MgNbVO2F8 (Cm, no. 8), under uniaxial strain of +3.6% in the [100] direction
functional: r2SCAN+D3(BJ)
remark: doubtful: two programs disagree under rVV10
lattice parameter c: 7.551 Å

ordered Rb0.5Na2.5As (P3m1, no. 156)
functional: DFT-PBEsol
remark: doubtful
lattice parameter c: 10.09 Å

BaSrSn2N4 (I-4, no. 82), under uniaxial strain of +0.5% in the [110] direction
functional: DFT-r2SCAN
lattice parameter c: 7.843 Å
volumetric mass density: 6.040 g/cc
mean nearest-neighbour (NN) spacing: 2.225 Å
shortest Ba–neighbor distance in the first coordination shell: 2.721 Å
longest Ba bond length in the first coordination shell: 2.721 Å
mean strain normal to the load axis: -0.239 %

cadmium selenide (P3121, no. 152)
functional: DFT-PBEsol
lattice parameter c: 9.760 Å